DFT results

CeP$_{5}$ (cerium phosphide) [P2$_{1}$/m]
functional: r2SCAN
unit cell volume (Z = 2): 254.3 Å³

Pb2Cd4SSe5 [P3m1]
functional: SOGGA11
unit cell volume: 412.8 Å³
number of atoms in the cell: 12

Zn$_{2}$SiO$_{4}$ (zinc silicate) [I$\bar{4}$2d]
functional: HSEsol
unit cell volume (Z = 4): 311.1 Å³

BaZn2 [Imma]
functional: r2SCAN+rVV10
cell volume (12 atoms): 301.0 Å³